Gd₂Mn₁₇C₃ (space group R3̄m) was studied in PBE+U, where its volume of the unit cell (hexagonal axes, Z = 3) equals 799.9 Å³ and its volume per atom equals 12.12 Å³.

CuAgPb₂N₂O₂ (space group Pm) was studied in DFT-PBEsol, where its unit cell volume (8 atoms) equals 140.3 Å³.

Within DFT-PBEsol, CoAgAl2 (space group P4/mmm) is found to have a unit cell volume (4 atoms) of 54.36 Å³ and a volume per atom of 13.59 Å³.

CuGa5Te8 (space group P-42m) was studied in DFT-PBEsol, where its unit-cell volume equals 409.6 Å³ and its number of atoms in the cell equals 14.

NiGe2 (space group Fm-3m) was studied in HISS, where its cell volume V equals 179.2 Å³ and its number of formula units Z equals 4.

SnGeSi₂O₈ (space group Pm) was studied in DFT-r2SCAN, where its volume of the conventional unit cell equals 110.5 Å³ and its number of atoms in the cell equals 12.

Sr8Ag (space group I4/mmm) was studied in DFT-PBEsol, where its unit cell volume (Z = 2) equals 822.2 Å³.

YIn3 (space group P63/mmc) was studied in r²SCAN+SOC, where its volume of the unit cell equals 197.4 Å³, its number of formula units Z equals 2 and its volume per atom equals 24.67 Å³.

Ga₆Al₄As₅P₃Sb₂ (space group C2) was studied in DFT-HSE06, where its conventional cell volume equals 929.0 Å³ and its number of formula units Z equals 2.

BiMn₅Co₂O₁₂ (space group C2/m) was studied in PBE+U, where its unit cell volume equals 420.8 Å³ and its number of atoms in the cell equals 40.

Within r²SCAN+SOC, Ti₂Sn (space group P6₃/mmc) is found to have a volume of the unit cell of 108.8 Å³ and a number of formula units Z of 2.

Within DFT-r2SCAN, W2Mo3Si3 (space group Ibam) is found to have a unit cell volume of 455.4 Å³ and a number of atoms in the cell of 32.